First-principles data

Crystal & Method & Remark & Result \\
\hline
tetragonal lead chlorofluoride (001) grown on cubic indium antimonide (100) & r²SCAN+rVV10 & - & ideal work of separation 0.224 J/m²; shortest interatomic distance across the interface 3.00 Å; interface dipole Δ -0.0595 eV \\
orthorhombic nickel germanide (001) grown on stannite silver zinc tin sulfide (001) & r²SCAN+rVV10 & this method failed a lab check: work of separation & ideal work of separation 1.04 J/m² \\
hexagonal hafnium (0001) grown on hexagonal zirconium (0001) & r²SCAN+rVV10 & - & ideal work of separation 4.09 J/m²; shortest interatomic distance across the interface 3.14 Å; junction contact potential 0.158 eV \\
bcc chromium (110) grown on cubic FeNi$_3$ (110) & r²SCAN+rVV10 & - & ideal work of separation 4.53 J/m²; shortest interatomic distance across the interface 2.37 Å; junction contact potential 0.59 eV \\
P63/mmc Er(0001) on P-3m1 SrMg2N2(0001) & r²SCAN+rVV10 & this method failed a lab check: work of separation & ideal work of separation 1.57 J/m² \\
Fm-3m MgS(100) on Cmc21 SrBi2Ta2O9(100) & r²SCAN+rVV10 & - & ideal work of separation 1.09 J/m²; shortest interatomic distance across the interface 2.03 Å; interface dipole Δ 0.67 eV \\
cubic MgRh$_2$O$_4$ (110) grown on zinc-blende zinc telluride (110) & r²SCAN+rVV10 & - & ideal work of separation 1.57 J/m²; shortest interatomic distance across the interface 1.95 Å; interface dipole Δ -0.262 eV \\
AlB2-type yttrium disilicide (10$\bar{1}$0) grown on orthorhombic Sr$_3$Sn$_2$O$_7$ (100) & r²SCAN+rVV10 & this method failed a lab check: work of separation & ideal work of separation 0.806 J/m² \\